First-principles data

Ir2 Pt1 Rh5 (I4/mmm, tetragonal) by r²SCAN => energy above the hull (EAH) 1 meV/atom, E_coh 5.93 eV atom⁻¹, D(E_F) 1.11 per eV per atom, bare Sommerfeld coefficient 20.88 mJ/(mol K²), ρ 16.19 g/cc, spin-orbit-corrected formation energy per atom -0.043 eV atom⁻¹
Co1 Rh5 V2 (Pbam, orthorhombic) by r²SCAN => energy above the hull (EAH) 23 meV/atom, E_coh 5.51 eV atom⁻¹, D(E_F) 0.54 per eV per atom, bare Sommerfeld coefficient 10.16 mJ/(mol K²), ρ 10.7 g/cc
Ir1 Li1 Sc2 (Fm-3m, cubic) by r²SCAN => energy above the hull (EAH) 0.0 meV/atom, E_coh 4.88 eV atom⁻¹, D(E_F) 0.59 per eV per atom, bare Sommerfeld coefficient 5.52 mJ/(mol K²), ρ 6.93 g/cc, spin-orbit-corrected formation energy per atom -0.695 eV atom⁻¹
Ta3W3Mo2 (Immm) by r²SCAN => energy above the hull (EAH) 37 meV/atom, E_coh 7.50 eV atom⁻¹, D(E_F) 0.45 per eV per atom, bare Sommerfeld coefficient 8.56 mJ/(mol K²), ρ 16.19 g/cc, spin-orbit-corrected formation energy per atom -0.122 eV atom⁻¹
Zr2SnSb2 (P4/mbm) by r²SCAN => energy above the hull (EAH) 102 meV/atom, E_coh 4.50 eV atom⁻¹, D(E_F) 0.50 per eV per atom, bare Sommerfeld coefficient 5.90 mJ/(mol K²), ρ 7.52 g/cc, spin-orbit-corrected formation energy per atom -0.555 eV atom⁻¹
Ca1 Rh1 Si2 (Cmcm, orthorhombic) by r²SCAN => energy above the hull (EAH) 38 meV/atom, E_coh 4.99 eV atom⁻¹, D(E_F) 0.39 per eV per atom, bare Sommerfeld coefficient 3.64 mJ/(mol K²), ρ 4.55 g/cc
Y6In5Ga (Cmmm) by r²SCAN => energy above the hull (EAH) 44 meV/atom, E_coh 3.90 eV atom⁻¹, D(E_F) 0.48 per eV per atom, bare Sommerfeld coefficient 13.6 mJ/(mol K²), ρ 6.30 g/cc
Hf1 Nb4 Ta5 (P4/mmm, tetragonal) by r²SCAN => energy above the hull (EAH) 42 meV/atom, E_coh 7.15 eV atom⁻¹, D(E_F) 1.32 per eV per atom, bare Sommerfeld coefficient 31.2 mJ/(mol K²), ρ 13.09 g/cc, spin-orbit-corrected formation energy per atom 0.035 eV atom⁻¹
VPd9Al2 (P4/mmm) by r²SCAN => energy above the hull (EAH) 16 meV/atom, E_coh 4.58 eV atom⁻¹, D(E_F) 0.58 per eV per atom, bare Sommerfeld coefficient 16.4 mJ/(mol K²), ρ 10.16 g/cc
As3 In1 Pt4 Sr2 (P-4m2, tetragonal) by r²SCAN => energy above the hull (EAH) 131 meV/atom, E_coh 4.54 eV atom⁻¹, D(E_F) 0.53 per eV per atom, bare Sommerfeld coefficient 12.6 mJ/(mol K²), ρ 10.41 g/cc, spin-orbit-corrected formation energy per atom -0.784 eV atom⁻¹
Au1 In1 La2 (Fm-3m, cubic) by r²SCAN => energy above the hull (EAH) 101 meV/atom, E_coh 4.10 eV atom⁻¹, D(E_F) 0.69 per eV per atom, bare Sommerfeld coefficient 6.56 mJ/(mol K²), ρ 8.35 g/cc, spin-orbit-corrected formation energy per atom -0.682 eV atom⁻¹
Ba1 Ca1 Zn1 (P4/nmm, tetragonal) by r²SCAN+rVV10 => energy above the hull (EAH) 24 meV/atom, E_coh 2.17 eV atom⁻¹, D(E_F) 0.88 per eV per atom, bare Sommerfeld coefficient 6.24 mJ/(mol K²), ρ 3.80 g/cc
Bi1 Mg2 Pd1 (Pmma, orthorhombic) by r²SCAN => energy above the hull (EAH) 122 meV/atom, E_coh 2.83 eV atom⁻¹, D(E_F) 0.38 per eV per atom, bare Sommerfeld coefficient 3.60 mJ/(mol K²), ρ 6.79 g/cc, spin-orbit-corrected formation energy per atom -0.378 eV atom⁻¹
Ag1 Al1 Ni6 (P4/mmm, tetragonal) by r²SCAN => energy above the hull (EAH) 151 meV/atom, E_coh 4.36 eV atom⁻¹, D(E_F) 0.71 per eV per atom, bare Sommerfeld coefficient 13.44 mJ/(mol K²), ρ 8.74 g/cc
Fe1 Ga1 Ir1 Ru1 (F-43m, cubic) by r²SCAN => energy above the hull (EAH) 0.0 meV/atom, E_coh 5.58 eV atom⁻¹, D(E_F) 0.36 per eV per atom, bare Sommerfeld coefficient 3.44 mJ/(mol K²), ρ 12.95 g/cc, spin-orbit-corrected formation energy per atom -0.336 eV atom⁻¹
Ni1 Te6 V2 (C2/m, monoclinic) by r²SCAN+rVV10 => energy above the hull (EAH) 181 meV/atom, E_coh 3.58 eV atom⁻¹, D(E_F) 0.32 per eV per atom, bare Sommerfeld coefficient 6.93 mJ/(mol K²), ρ 6.80 g/cc, spin-orbit-corrected formation energy per atom -0.262 eV atom⁻¹